Within HISS, Sr3CaSiGeO8 (C2, No. 5) is found to have a bulk modulus B_0 of 93 GPa. Within MACE-MPA-0 (machine-learned potential), CaRh2O6 (P-31m, No. 162) is found to have a bulk modulus B_0 of 93 GPa. Na2ZrF6 (P-31m, No. 162) was studied in vdW-DF3-opt2, where its bulk modulus B_0 equals 46 GPa. Within r²SCAN, SrRhGe3 (I4mm, No. 107) is found to have a bulk modulus B_0 of 90 GPa.